Simulation summary

According to HSE, Ti2Ni3Co3Nb4 [Pm] has a cell volume per atom of 13.5 Å^3/atom. According to r²SCAN, Lu2BiO2 [I4/mmm] has a cell volume per atom of 19.0 Å^3/atom. At the r2SCAN+U level, ordered K0.5Na0.5PuBr4 [P2/m] shows a cell volume per atom of 36.6 Å^3/atom. At the LDA level, Pt2PbGa2 [P63/mmc] shows a cell volume per atom of 18.6 Å^3/atom. At the PET-OMat-S (machine-learned potential) level, Zr3InN [Pm-3m] shows a cell volume per atom of 18.4 Å^3/atom. At the GGA-PBEsol level, Al6PtCoNb4 [P-3m1] shows a cell volume per atom of 14.9 Å^3/atom. According to r2SCAN+rVV10, Ba2CuAg [R3m] has a cell volume per atom of 37.9 Å^3/atom. According to r2SCAN+rVV10, RuMg2Ca3O3 [P4/nmm] has a cell volume per atom of 14.6 Å^3/atom.